Calculated properties

Calculations on holes in monoclinic ScInS<sub>3</sub> (P2<sub>1</sub>/m, monoclinic) with HSE06+SOC yield a maximum power factor per unit relaxation time (PF/τ) at 300 K of 5.1 ×10¹⁰ W/(m K² s), a maximum power factor per unit relaxation time (PF/τ) at 600 K of 12 ×10¹⁰ W/(m K² s) and a maximum power factor per unit relaxation time (PF/τ) at 900 K of 22 ×10¹⁰ W/(m K² s).